Calculated properties

| Compound | Symmetry | Method | Average volume per atom [A^3/atom] |
|---|---|---|---|
| Rh4YLa2Sb3 | P-4m2 | r²SCAN | 22.4 |